First-principles data

HSE run on ordered Sr₀.₇Ca₀.₃ [P1̄] finished: electronic DOS in a window of about ±0.4 eV centered on the Fermi energy = 0.976 states/eV per atom
r2SCAN + SOC run on CaB12H12 [C2/c], electrons finished: Seebeck coefficient α for a doping density of 1e+18/cm³ at 900 K = -603 μV K⁻¹, Seebeck coefficient α for a doping density of 1e+19/cm³ at 900 K = -406 μV K⁻¹, Seebeck coefficient α for a doping density of 1e+20/cm³ at 900 K = -217 μV K⁻¹, Seebeck coefficient α for a doping density of 1e+21/cm³ at 900 K = -85 μV K⁻¹
r²SCAN run on Al₂Pt₇Ca₃ [R3̄m] finished: CIELAB lightness L* = 83, a* (CIELAB colour) = -1, CIELAB b* = 3, CIELAB chroma C* = 3
r²SCAN run on Al₃Ga₂Ca₃ [P6₃/mmc] finished: C11 = 106 GPa, C12 = 24.4 GPa, C13 = 27.4 GPa, C33 = 103 GPa, C44 = 27.8 GPa
r²SCAN run on GeIrSe [P2₁/c] finished: C11 = 249 GPa, C12 = 77.6 GPa, C13 = 81.9 GPa, C22 = 321 GPa, C23 = 80.4 GPa, C33 = 266 GPa
HSE run on C₁₈H₁₂N₂NiO₄ [C2/m] finished: theoretical bandgap = 3.35 eV
r²SCAN run on La3Mg2RuO9 [P21/c] finished: E_above_hull = 0.0 meV per atom, crystal binding energy relative to isolated atoms = 6.13 eV per atom, theoretical density = 6.34 g/cm³
r2SCAN+rVV10 run on Ba₃Te₂ [R3̄m] finished: ρλ along the worst axis = 348 ×10⁻¹⁶ Ω m², current spin polarisation P = 63 %
PET-OMAD-S+D3(BJ) (machine-learned potential) run on ordered Mg₀.₅Hg₀.₅SiAs₁.₅P₀.₅ [P1] finished: lowest zone-centre optic mode frequency (negative when imaginary) = 35.01 cm⁻¹
PET-OMAD-S (machine-learned potential) run on lonsdaleite (carbon) [P6₃/mmc] finished: lowest zone-centre optic mode frequency (negative when imaginary) = 497.4 cm⁻¹, Tr(κ_L)/3 at 300 K = 1597 W m-1 K-1, phonon thermal conductivity perpendicular to the c-axis at 300 K = 1651 W m-1 K-1, c-axis κ_lat at 300 K = 1490 W m-1 K-1, average lattice thermal conductivity of the isotopically pure crystal at 300 K = 1991 W m-1 K-1 [expt.: C (diamond, Fd-3m): thermal conductivity 2000 W/(m K) (type I); C (graphite, P63/mmc): thermal conductivity 1900 W/(m K) (in the basal plane, 303 K, pyrolytic graphite), thermal conductivity 5.7 W/(m K) (along c, 300 K, pyrolytic)]
r²SCAN run on Bi₂RuZr₃Sc₃ [P6̄2m] finished: electronic density of states at the Fermi level N(E_F) = 0.85 per eV per atom
r2SCAN+rVV10 run on Y₄SbTe₂S [P2/m] finished: wavelength at the reflectance minimum = 450 nm, R at the reflectance dip = 26 %